With r2SCAN with HSE06 band edges, we obtain for Al on Hf's site in CaHfTi2O7 in P-1 (site 2i at 0.5 0.76 0.97) a number of unpaired electrons in the +3 charge state of 0.00, a number of unpaired electrons in the +2 charge state of 1, a number of unpaired electrons in the +1 charge state of 0.00 and a number of unpaired electrons in the -1 charge state of 0.00.
Calculations on substitutional Mg on the Ga site in Ga5As3Se3 in Pmm2 (at (x, y, z) = (0, 0.34, 0.01), Wyckoff 2g) with r2SCAN+rVV10 with HSE06 band edges (remark: further charges may be stable) yield a number of unpaired electrons in the 0 charge state of 1 and a number of unpaired electrons in the -1 charge state of 0.00.
With r2SCAN+rVV10 with HSE06 band edges, we obtain for Ni on Mg's site in MgCd2ZnSe4 in I-4 a number of unpaired electrons in the +1 charge state of 3, a number of unpaired electrons in the 0 charge state of 2 and a number of unpaired electrons in the -1 charge state of 1.
Calculations on substitutional F on the O site in silver manganese oxide AgMnO4 in P21/c (Wyckoff position 4e at (0.23, 0.56, 0.48)) with r2SCAN with HSE06 band edges yield a number of unpaired electrons in the +1 charge state of 0.00, a number of unpaired electrons in the 0 charge state of 1 and a number of unpaired electrons in the -1 charge state of 2.
With r2SCAN with HSE06 band edges, we obtain for substitutional Cl on the O site in LiNbO3-type MgTiO3 in R3c (remark: further charges may be stable) a number of unpaired electrons in the +1 charge state of 0.00 and a number of unpaired electrons in the 0 charge state of 1.
Calculations on substitutional C on the O site in RTP (RbTiO(PO4)) (site 4a: 0.11 0.81 0.53) with r2SCAN with HSE06 band edges yield a number of unpaired electrons in the +4 charge state of 0.00, a number of unpaired electrons in the +1 charge state of 1 and a number of unpaired electrons in the 0 charge state of 0.00.
With r2SCAN with HSE06 band edges, we obtain for the Ba vacancy in barium indium gallium oxide Ba2InGaO5 in Imma (remark: further charges may be stable) a number of unpaired electrons in the -1 charge state of 1 and a number of unpaired electrons in the -2 charge state of 0.00.
Calculations on Sb on Se's site in AlSiSe3 in P-31m with r2SCAN+rVV10 with HSE06 band edges yield a number of unpaired electrons in the +1 charge state of 0.00, a number of unpaired electrons in the 0 charge state of 1 and a number of unpaired electrons in the -1 charge state of 0.00.
Calculations on Pt on the Zn site in barium zinc platinum oxide Ba3ZnPtO6 in R-3c with r2SCAN with HSE06 band edges yield a number of unpaired electrons in the +2 charge state of 0.00, a number of unpaired electrons in the +1 charge state of 1, a number of unpaired electrons in the 0 charge state of 0.00 and a number of unpaired electrons in the -2 charge state of 0.00.
With r2SCAN with HSE06 band edges, we obtain for substitutional As on the Ge site in rubidium gold germanide Rb3AuGe4 in Pmmn (4f position, fractional coordinates 0.55, 0.25, 0.56) (remark: further charges may be stable) a number of unpaired electrons in the +1 charge state of 0.00 and a number of unpaired electrons in the 0 charge state of 1.
Calculations on the Sr vacancy in Sr7GeN6 in Pbcn (Wyckoff position 8d at (0.04, 0.24, 0.52)) with r2SCAN with HSE06 band edges yield a number of unpaired electrons in the +1 charge state of 1, a number of unpaired electrons in the 0 charge state of 0.00 and a number of unpaired electrons in the -2 charge state of 0.00.
With r2SCAN with HSE06 band edges, we obtain for the Na vacancy in sodium gallium oxide Na8Ga2O7 in P21/c (Wyckoff position 4e at (0.16, 0.5, 0.48)) (remark: further charges may be stable) a number of unpaired electrons in the 0 charge state of 1 and a number of unpaired electrons in the -1 charge state of 0.00.